r2SCAN+U gives AlCrF5 (space group C2/c) a conventional cell volume (28 atoms) of 336.0 Å³ and a volume per atom of 12.00 Å³.

DFT (r2SCAN) predicts that LaCe2H6 (space group Immm) has a conventional cell volume of 261.4 Å³, a number of atoms in the cell of 18 and a volume per atom of 14.52 Å³.

DFT (r2SCAN) gives BaPdS₂ (space group No. 63) a conventional cell volume of 413.6 Å³, a number of atoms in the cell of 16 and a volume per atom of 25.85 Å³.

DFT (r2SCAN) gives AgZn₂InTe₄ (space group No. 121) a conventional cell volume (Z = 2) of 499.4 Å³.

DFT (LDA) predicts that FePdS₂ (space group No. 187) (remark: doubtful) has a conventional cell volume (Z = 1) of 56.75 Å³.

DFT (r2SCAN) gives distrontium iridium tetroxide (Sr₂IrO₄) (space group No. 123) a conventional cell volume of 115.3 Å³ and a number of formula units Z of 1.

DFT (PBEsol) predicts that TlPbErO3 (space group Pnma) has a conventional cell volume (Z = 4) of 419.5 Å³.

hybrid DFT (HSE06) predicts that Nb₂Tl (space group No. 139) has a conventional cell volume of 117.0 Å³ and a number of formula units Z of 2.

r2SCAN+U predicts that Ca₃Fe₅O₁₂ (space group No. 146) has a conventional cell volume (hexagonal axes) of 643.2 Å³ and a number of atoms in the cell of 60.

CHGNet 0.3.0+D3(BJ) (machine-learned potential) predicts that CdI2-type magnesium iodide (space group No. 164) has a conventional cell volume of 99.48 Å³ and a number of formula units Z of 1.

r2SCAN+rVV10 predicts that K₄TiMn₂Sb₄ (space group No. 121) has a conventional cell volume (Z = 2) of 706.0 Å³.

DFT (LDA) gives SrAl₂ (space group No. 129) a conventional cell volume of 147.4 Å³ and a number of atoms in the cell of 6.

DFT (LDA) predicts that AgGaCl₃Br (space group No. 1) has a conventional cell volume (6 atoms) of 153.8 Å³.

PET-MAD-S 1.6 (machine-learned potential) predicts that Cu2CdGeSe2Te2 (space group Fmm2) has a conventional cell volume of 827.3 Å³ and a number of atoms in the cell of 32.

SevenNet-0 (machine-learned potential) gives chromium diselenide (CrSe₂) (space group No. 205) a conventional cell volume of 234.4 Å³, a number of formula units Z of 4 and a volume per atom of 19.53 Å³.

r2SCAN+SOC gives MgZrAuAg (space group No. 216) a conventional cell volume (16 atoms) of 298.9 Å³.

PET-OMat-S (machine-learned potential) predicts that W₂MoO₉ (space group No. 164) has a conventional cell volume of 170.3 Å³, a number of atoms in the cell of 12 and a volume per atom of 14.19 Å³.

DFT (r2SCAN) gives ternary skutterudite Rh2Ge3S3 (space group R-3) a conventional cell volume (hexagonal axes, 96 atoms) of 1725 Å³.

DFT (LDA) predicts that zinc-blende mercuric telluride has a conventional cell volume (Z = 4) of 265.7 Å³.

DFT (LDA) predicts that Pb₃SSeTe (space group No. 156) has a conventional cell volume of 171.9 Å³, a number of formula units Z of 1 and a volume per atom of 28.65 Å³.

r2SCAN+rVV10 predicts that C10H12ClNO (space group P-1) has a conventional cell volume of 459.0 Å³ and a number of formula units Z of 2.

DFT (PBE) predicts that lithium pyroarsenate (Li₄As₂O₇) (space group No. 5) has a conventional cell volume (Z = 2) of 348.1 Å³.

r2SCAN+rVV10 gives Ge2Sc2Se5 (space group R3m) a conventional cell volume (hexagonal axes) of 647.8 Å³ and a number of formula units Z of 3.

hybrid DFT (HSE06) predicts that VRuGa (space group P63/mmc) has a conventional cell volume (6 atoms) of 80.75 Å³.

MACE-MPA-0 (machine-learned potential) predicts that Sc₂Co₂Al (space group No. 71) has a conventional cell volume of 159.0 Å³ and a number of formula units Z of 2.

optB88-vdW gives HfTiN (space group No. 65) a conventional cell volume (12 atoms) of 166.2 Å³ and a volume per atom of 13.85 Å³.

DFT (PBE) predicts that CsKPtC₂ (space group No. 156) has a conventional cell volume (5 atoms) of 138.3 Å³.

r2SCAN+rVV10 predicts that Ca₈As₅Br (space group No. 82) has a conventional cell volume of 711.5 Å³ and a number of atoms in the cell of 28.

DFT (r2SCAN) gives La₂ScGa (space group No. 11) a conventional cell volume of 221.8 Å³ and a number of formula units Z of 2.

DFT (r2SCAN) gives Fe₅Ge₂ (space group No. 12) a conventional cell volume of 174.9 Å³ and a number of atoms in the cell of 14.

r2SCAN+rVV10 gives AsSeCl (space group No. 156) a conventional cell volume (3 atoms) of 71.79 Å³.

DFT (PBEsol) predicts that TaPt (space group No. 51) has a conventional cell volume (Z = 6) of 190.8 Å³ and a volume per atom of 15.90 Å³.